Q: What does hybrid DFT (HSE06) give for the Be_Ga–Be_Ga pair in GaN (remark: shallow levels aren't counted)?
A: The lowest stable net charge is -2 e.

Task: estimate the hybrid DFT (HSE06) result for the Si_Ga–Va_As pair in GaAs (remark: Si_Ga–v_As(-1) can rearrange into a lower defect; Si_Ga–v_As can rearrange into a lower defect; shallow levels aren't counted).
Answer: lowest stable net charge -1 e

Task: estimate the hybrid DFT (HSE06) result for the P_C–Si_C pair in cubic C in No. 227 (remark: the host may rearrange around P_C–Si_C(-3); shallow levels aren't counted).
Answer: lowest stable net charge -3 e

Task: estimate the hybrid DFT (HSE06) result for the N_O–N_O pair in cubic Sc2O3 in No. 206 (remark: shallow levels aren't counted).
Answer: lowest stable net charge -2 e

Q: What does hybrid DFT (HSE06) give for interstitial O in HfO2 in Pca21 (remark: shallow levels aren't counted)?
A: The lowest stable net charge is -2 e.

Task: estimate the hybrid DFT (HSE06) result for the Y_Zr–Y_Zr pair in HfZrO4 in No. 7 (ordered alloy phase) (remark: shallow levels aren't counted).
Answer: lowest stable net charge -2 e

Q: What does hybrid DFT (HSE06) give for the Ge_La–H_i pair in hexagonal La2O3 in No. 164 (remark: some electrons of Ge_La–H_i(-3) may be the host's own; the host may rearrange around Ge_La–H_i(-3); shallow levels aren't counted)?
A: The lowest stable net charge is -3 e.

Task: estimate the hybrid DFT (HSE06) result for the O_N–O_N pair in beta-Si3N4 in No. 176 (remark: some electrons of O_N–O_N(-3) may be the host's own; shallow levels aren't counted).
Answer: lowest stable net charge -3 e